Computed values

1. CdZn(CN2)2 [I2_12_12_1]: HSE06 cell volume 486.7 Å³, number of formula units Z 4, volume per atom 15.21 Å³
2. Zr2VC3 [I4/mmm]: PET-OMat-S (machine-learned potential) volume of the unit cell 141.8 Å³, number of atoms in the cell 12
3. AgMnSnSe4 [Imma]: r²SCAN (remark: doubtful) unit cell volume (28 atoms) 681.0 Å³
4. ZnTa4Te4Se4 [F-43m]: r2SCAN+rVV10 conventional cell volume (52 atoms) 1285 Å³
5. MgNb2O6 [P-31m]: HSE06 volume of the unit cell 104.6 Å³, number of formula units Z 1
6. NaAg3ZrS4 [P-43m]: r²SCAN unit-cell volume 228.2 Å³, number of formula units Z 1
7. SrZn2Sn2 [C2/m]: r²SCAN unit cell volume 245.4 Å³, number of formula units Z 2
8. CaSnN2 [R-3m]: r2SCAN+rVV10 volume of the unit cell (hexagonal axes) 155.5 Å³, number of atoms in the cell 12
9. Ag2Ga2SeS3 [P1]: GGA-PBEsol cell volume (16 atoms) 347.6 Å³
10. Pd15Cu4In [P4/mmm]: r²SCAN volume of the unit cell 290.0 Å³, number of formula units Z 1
11. BaSbO3 [R-3]: r²SCAN cell volume V (hexagonal axes, 30 atoms) 457.8 Å³
12. LiZnCrF6 [P-31c]: r2SCAN+U unit cell volume 189.0 Å³, number of formula units Z 2, volume per atom 10.50 Å³